Q: What does TM give for tetragonal Ru₄Co₅ (space group I4/mmm, tetragonal) (remark: doubtful; another spin order may be lower)?
A: The total magnetic moment is 1.42 μB/formula unit.

Q: What does PBEsol give for hexagonal Ru₂Ga (space group P6₃/mmc, hexagonal) (remark: another spin order may be lower)?
A: The net moment is 1.12 μB/formula unit.

Task: estimate the PBEsol result for Co3PtCu (space group R3m) (remark: another spin order may be lower).
Answer: M_tot 5.30 μB per formula unit

Q: What does r²SCAN give for monoclinic Na₂RuO₃ (space group C2/c, monoclinic)?
A: The magnetic moment per formula unit is 0.00 μB.

Q: What does PBE+U give for tetragonal Gd₆Cu₇Zn₁₆ (space group I4̄2m, tetragonal)?
A: The total magnetic moment per formula unit is 0.00 μB.

Q: What does r2SCAN+U give for orthorhombic BaY₂CoO₅ (space group Pnma, orthorhombic)?
A: The net magnetic moment is 0.00 μB per formula unit.

Task: estimate the r²SCAN result for Co3Ru4 (space group R-3m).
Answer: net magnetic moment 11.87 μB per formula unit

Q: What does r²SCAN give for rhombohedral Sc₄Nb₄C₃N₅ (space group R3̄m, rhombohedral)?
A: The total magnetic moment is 0.00 μB per formula unit.

Task: estimate the r²SCAN result for rhombohedral Y₂Ir₃Cu (space group R3̄m, rhombohedral).
Answer: net magnetic moment 0.00 μB/formula unit

Task: estimate the MS2 result for rhombohedral FeRu₂Al (space group R3̄m, rhombohedral).
Answer: M_tot 0.00 μB per formula unit

Task: estimate the r2SCAN+U result for trigonal FeTi(BO₃)₂ (space group P3̄, trigonal).
Answer: magnetic moment per formula unit 0.00 μB

Task: estimate the PBE+U result for orthorhombic GdCo₂Ge (space group Pnma, orthorhombic) (remark: another spin order may be lower).
Answer: magnetic moment per formula unit 5.74 μB

Q: What does r²SCAN give for SrCa2SnS4 (space group Cm)?
A: The net magnetic moment per f.u. is 0.00 μ_B.

Q: What does r2SCAN+U+rVV10 give for trigonal KAgNiCl₆ (space group P312, trigonal)?
A: The magnetic moment per formula unit is 0.00 μB.

Q: What does r²SCAN give for monoclinic Ba₃IrO₆ (space group C2/m, monoclinic)?
A: The total spin moment per formula unit is 0.00 μB.

Task: estimate the PBEsol result for orthorhombic Co₂Ni₁₂CuAg (space group Cmmm, orthorhombic) (remark: another spin order may be lower).
Answer: total magnetic moment 10.32 μB per formula unit